Computed values

r2SCAN+rVV10 gives InSbTe3 (R3m, no. 160) a magnetic moment of 0.00 μB/formula unit. r2SCAN+U gives PuPO4 monazite a magnetic moment of 0.00 μB/formula unit. GGA-PBEsol predicts that Mn2As (P4/nmm) (remark: other calculations of this phase find no net moment) has a magnetic moment of 4.86 μB/formula unit. r²SCAN predicts that SnZr3U2Sb3 (P63/mcm, no. 193) has a magnetic moment of 0.00 μB/formula unit. r²SCAN gives Cu4Pt5Sb (C2/m, no. 12) a magnetic moment of 0.00 μB/formula unit. r2SCAN+rVV10 predicts that HoBiSe3 (Pnma) (remark: 4f moments left out) has a magnetic moment of 0.00 μB/formula unit. r²SCAN predicts that MnMgN2 (Fd-3m, no. 227) has a magnetic moment of 0.00 μB/formula unit. r²SCAN predicts that GdSc3(BO3)4 (R32) has a magnetic moment of 7.0 μB/formula unit. rev-vdW-DF2 gives Ba2PtGa (R3m) a magnetic moment of 0.00 μB/formula unit. r²SCAN predicts that EuPr5 (Cmmm, no. 65) (remark: 4f moments left out) has a magnetic moment of 7.81 μB/formula unit. r2SCAN+rVV10 predicts that Ga2MgAs2 (R-3m, no. 166) has a magnetic moment of 0.00 μB/formula unit. r2SCAN+U gives VSnO4 (Cmmm, no. 65) a magnetic moment of 1.00 μB/formula unit. GGA-PBEsol predicts that cubic Ti2C has a magnetic moment of 0.00 μB/formula unit. r2SCAN+rVV10 gives TiP2S6 (Fdd2, no. 43) a magnetic moment of 0.00 μB/formula unit. GGA-PBEsol gives Fe5Co (P-3m1) a magnetic moment of 13.50 μB/formula unit. r2SCAN+rVV10 gives LaFrS2 (P63/mmc, no. 194) a magnetic moment of 0.00 μB/formula unit. r²SCAN predicts that NbAlCa2O6 (R-3, no. 148) has a magnetic moment of 0.00 μB/formula unit. LDA gives PdPtFe2 (Cmmm, no. 65) a magnetic moment of 6.43 μB/formula unit. r2SCAN+rVV10 predicts that KFePb2O6 (R3) (remark: not the ground state) has a magnetic moment of 2.99 μB/formula unit. TM predicts that CuVO2 (P63/mmc, no. 194) has a magnetic moment of 0.45 μB/formula unit. HSE06 gives CoAg7 (I4/mmm) a magnetic moment of 0.00 μB/formula unit. GGA-PBE gives CoPtPdRu (Pmmm) (remark: another spin order may be lower) a magnetic moment of 3.31 μB/formula unit. r2SCAN+U+rVV10 gives Cu5AgBr12 (P-1, no. 2) a magnetic moment of 0.00 μB/formula unit. r2SCAN-L predicts that Co8W (I4/mmm, no. 139) has a magnetic moment of 10.14 μB/formula unit.